Compound	Symmetry	Method	Remark	Result
orthorhombic MgSr<sub>2</sub>Sb<sub>2</sub>	Cmc2<sub>1</sub>	HSE06 + spin-orbit coupling	-	undoped Seebeck coefficient (600 K) -346 μV/K; undoped Seebeck coefficient (900 K) -260 μV/K
HfSnS3	Pnma	r²SCAN + spin-orbit coupling	The undoped crystal's own electrons and holes change the coefficient by 10 μV/K or more up to 10¹⁸ per cm³ at 900 K, and the second set's often at heavier doping and lower temperature too. Those values hang on the gap, and on giving electrons and holes the same relaxation time. r2SCAN usually makes a gap too narrow. HSE06 gives these bands a gap of 1.67 eV	undoped Seebeck coefficient (600 K) -146 μV/K; undoped Seebeck coefficient (900 K) -166 μV/K
monoclinic LaP<sub>5</sub>	P2<sub>1</sub>/m	r²SCAN + spin-orbit coupling	The undoped crystal's own electrons and holes change the coefficient by 10 μV/K or more up to 10¹⁸ per cm³ at 300 K, up to 10¹⁹ at 600 K and up to 10²⁰ at 900 K, and the second set's often at heavier doping and lower temperature too. Those values, of which some even have their sign reversed, hang on the gap, and on giving electrons and holes the same relaxation time. r2SCAN usually makes a gap too narrow. HSE06 gives these bands a gap of 0.61 eV	undoped Seebeck coefficient (best conducting, 300 K) -9 μV/K; undoped Seebeck coefficient (best conducting, 600 K) -56 μV/K; undoped Seebeck coefficient (best conducting, 900 K) -60 μV/K; undoped Seebeck coefficient (second, 300 K) 148 μV/K; undoped Seebeck coefficient (second, 600 K) 70 μV/K; undoped Seebeck coefficient (second, 900 K) 41 μV/K
CuPt-ordered AlGaAs<sub>2</sub>	-	HSE06 + spin-orbit coupling	-	undoped Seebeck coefficient (900 K) -499 μV/K
Hf2Ni2AlSb	I-42d	r²SCAN + spin-orbit coupling	The undoped crystal's own electrons and holes change the coefficient by 10 μV/K or more up to 10¹⁹ per cm³ at 600 K and up to 10²⁰ at 900 K, and the second set's often at heavier doping and lower temperature too. Those values, of which some even have their sign reversed, hang on the gap, and on giving electrons and holes the same relaxation time. HSE06 gives these bands a gap of 0.59 eV	undoped Seebeck coefficient (300 K) -429 μV/K; undoped Seebeck coefficient (600 K) -307 μV/K; undoped Seebeck coefficient (900 K) -263 μV/K
rhombohedral La<sub>2</sub>GeI<sub>2</sub>	R-3m	r²SCAN + spin-orbit coupling	The undoped crystal's own electrons and holes change the coefficient by 10 μV/K or more up to 10¹⁹ per cm³ at 600 K and up to 10²⁰ at 900 K, and the second set's often at heavier doping and lower temperature too. Those values, of which some even have their sign reversed, hang on the gap, and on giving electrons and holes the same relaxation time. r2SCAN usually makes a gap too narrow. HSE06 gives these bands a gap of 0.60 eV	undoped Seebeck coefficient (a, 300 K) -489 μV/K; undoped Seebeck coefficient (a, 600 K) -276 μV/K; undoped Seebeck coefficient (a, 900 K) -213 μV/K; undoped Seebeck coefficient (c, 300 K) 714 μV/K; undoped Seebeck coefficient (c, 600 K) 371 μV/K; undoped Seebeck coefficient (c, 900 K) 232 μV/K
Li4Sr3Sb4	Immm	r²SCAN + spin-orbit coupling	The undoped crystal's own electrons and holes change the coefficient by 10 μV/K or more up to 10²⁰ per cm³ at 300 K, up to 10²¹ at 600 K and up to 10²¹ at 900 K, and the second set's often at heavier doping and lower temperature too. Those values, of which some even have their sign reversed, hang on the overlap, and on giving electrons and holes the same relaxation time. r2SCAN can close a real gap. HSE06 gives these bands no gap	undoped Seebeck coefficient (a, 300 K) 34 μV/K; undoped Seebeck coefficient (a, 600 K) 63 μV/K; undoped Seebeck coefficient (a, 900 K) 80 μV/K; undoped Seebeck coefficient (b, 300 K) -25 μV/K; undoped Seebeck coefficient (b, 600 K) -44 μV/K; undoped Seebeck coefficient (b, 900 K) -58 μV/K
kesterite SnZnAg<sub>2</sub>Te<sub>4</sub>	-	r²SCAN + spin-orbit coupling	The undoped crystal's own electrons and holes change the coefficient by 10 μV/K or more up to 10¹⁹ per cm³ at 600 K and up to 10¹⁹ at 900 K, and the second set's often at heavier doping and lower temperature too. Those values, of which some even have their sign reversed, hang on the gap, and on giving electrons and holes the same relaxation time. r2SCAN usually makes a gap too narrow. HSE06 gives these bands a gap of 0.69 eV	undoped Seebeck coefficient (300 K) -336 μV/K; undoped Seebeck coefficient (600 K) -156 μV/K; undoped Seebeck coefficient (900 K) -72 μV/K
cubic ZnHg<sub>3</sub>S<sub>4</sub>	P-43m	r²SCAN + spin-orbit coupling	The undoped crystal's own electrons and holes change the coefficient by 10 μV/K or more up to 10¹⁹ per cm³ at 600 K and up to 10¹⁹ at 900 K, and the second set's often at heavier doping and lower temperature too. Those values, of which some even have their sign reversed, hang on the gap, and on giving electrons and holes the same relaxation time. r2SCAN usually makes a gap too narrow. HSE06 gives these bands a gap of 1.04 eV	undoped Seebeck coefficient (300 K) -544 μV/K; undoped Seebeck coefficient (600 K) -243 μV/K; undoped Seebeck coefficient (900 K) -151 μV/K
orthorhombic black P	-	HSE06 + spin-orbit coupling	-	undoped Seebeck coefficient (c, 300 K) 57 μV/K; undoped Seebeck coefficient (c, 600 K) 37 μV/K; undoped Seebeck coefficient (c, 900 K) 14 μV/K
triclinic In<sub>3</sub>ZnAsSe<sub>4</sub>	P1	r²SCAN + spin-orbit coupling	-	undoped Seebeck coefficient (best conducting, 600 K) -624 μV/K; undoped Seebeck coefficient (best conducting, 900 K) -420 μV/K; undoped Seebeck coefficient (second, 600 K) -749 μV/K; undoped Seebeck coefficient (second, 900 K) -482 μV/K; undoped Seebeck coefficient (third, 600 K) -774 μV/K; undoped Seebeck coefficient (third, 900 K) -496 μV/K
monoclinic UPb<sub>2</sub>CaO<sub>6</sub>	P2<sub>1</sub>/c	r²SCAN + spin-orbit coupling	-	undoped Seebeck coefficient (900 K) 957 μV/K